| Crystal | Space group | Theory | Result |
|---|---|---|---|
| Hf3CN2 | Immm | r2SCAN meta-GGA | cell volume (Z = 2) 142.8 Å³ |
| B2AsSb | P-4m2 | DFT-LDA | cell volume (Z = 1) 61.78 Å³ |
| MgZn2O3 | Imm2 | MACE-MPA-0 (machine-learned potential) | cell volume 147.8 Å³; number of formula units Z 2; volume per atom 12.32 Å³ |
| NiAu4Ag | P4/mmm | PET-OMat-S (machine-learned potential) | cell volume 99.93 Å³; number of atoms in the cell 6 |